{"compound": "rhombohedral potassium niobate", "space_group": "#160", "method": "SevenNet-0 (machine-learned potential)", "cell volume (hexagonal axes, 15 atoms) [Å³]": 204.9, "volume per atom [Å³]": 13.66}
{"compound": "Ga2LuAlO6 (gallium lutetium aluminum oxide)", "space_group": "#146", "method": "MACE-MPA-0 (machine-learned potential)", "conventional cell volume (hexagonal axes, 30 atoms) [Å³]": 315.8}
{"compound": "NiNb3S6 (nickel niobium sulfide)", "space_group": "#182", "method": "PBE", "unit-cell volume (Z = 2) [Å³]": 347.4}
{"compound": "YIrCoSi2 (yttrium iridium cobalt silicide)", "space_group": "#119", "method": "PBEsol", "unit cell volume (Z = 2) [Å³]": 152.5}
{"compound": "LiMgPd", "space_group": "P4mm", "method": "r2SCAN", "volume of the conventional unit cell [Å³]": 98.40, "number of formula units Z": 2}
{"compound": "Ca2Ir4InGe3 (calcium iridium indium germanide)", "space_group": "#115", "method": "HSE06", "unit-cell volume [Å³]": 186.2, "number of atoms in the cell": 10}
{"compound": "In3Al3P2As4", "space_group": "C222", "method": "PBE", "volume of the unit cell (Z = 2) [Å³]": 607.9}
{"compound": "tantalum pentoxide", "space_group": "#139", "method": "PBE", "unit cell volume [Å³]": 269.4, "number of formula units Z": 2}
{"compound": "intermetallic MgScAuCu", "space_group": "#216", "method": "PBEsol", "volume of the unit cell [Å³]": 270.4, "number of atoms in the cell": 16, "volume per atom [Å³]": 16.90}
{"compound": "AgZn2InS4 (silver zinc indium sulfide)", "space_group": "#121", "method": "AM05", "conventional cell volume [Å³]": 345.6, "number of atoms in the cell": 16}
{"compound": "rorisite (CaClF)", "method": "PBEsol", "unit-cell volume [Å³]": 100.2, "number of atoms in the cell": 6, "volume per atom [Å³]": 16.69}
{"compound": "WFeCu2Sb2", "space_group": "P4mm", "method": "PET-OMat-S (machine-learned potential)", "conventional cell volume [Å³]": 98.97, "number of formula units Z": 1, "volume per atom [Å³]": 16.49}
{"compound": "ClO2SbZn", "space_group": "#11", "method": "r2SCAN+rVV10", "cell volume (10 atoms) [Å³]": 161.3, "volume per atom [Å³]": 16.13}
{"compound": "Sr2TiSnO6 (strontium titanium tin oxide)", "space_group": "#123", "method": "PBE", "cell volume V (Z = 1) [Å³]": 130.2}
{"compound": "FeCoNi2", "space_group": "R3m", "method": "PET-OMat-S (machine-learned potential)", "cell volume (hexagonal axes, 24 atoms) [Å³]": 269.3, "volume per atom [Å³]": 11.22}
{"compound": "PbTaF7 (lead tantalum fluoride)", "space_group": "#11", "method": "r2SCAN", "conventional cell volume [Å³]": 243.0, "number of formula units Z": 2}
{"compound": "intermetallic PtFeCo5Ni", "space_group": "#71", "method": "PET-OMat-S (machine-learned potential)", "volume of the conventional unit cell (16 atoms) [Å³]": 187.0}
{"compound": "AsCd2RbTe", "space_group": "#119", "method": "PET-OMAD-S (machine-learned potential)", "conventional cell volume (Z = 2) [Å³]": 362.5}
{"compound": "ilmenite-type Cl3MgNa", "method": "r2SCAN0", "cell volume (hexagonal axes, 30 atoms) [Å³]": 678.6}
{"compound": "TaW2SnS8 (tantalum tungsten tin sulfide)", "space_group": "#156", "method": "rev-vdW-DF2", "cell volume [Å³]": 231.5, "number of formula units Z": 1}
{"compound": "ZnFe2(PO4)2", "space_group": "C2/c", "method": "r2SCAN+U", "cell volume V [Å³]": 1168, "number of atoms in the cell": 104}
{"compound": "HfNi2Si2 (hafnium nickel silicide)", "space_group": "#139", "method": "PBEsol", "volume of the unit cell (10 atoms) [Å³]": 132.3}
{"compound": "copper aluminum diselenide", "space_group": "#84", "method": "r2SCANh", "volume of the conventional unit cell (Z = 2) [Å³]": 211.4, "volume per atom [Å³]": 26.43}
{"compound": "intermetallic Ti3Ru", "space_group": "#123", "method": "PBEsol", "conventional cell volume [Å³]": 61.29, "number of atoms in the cell": 4}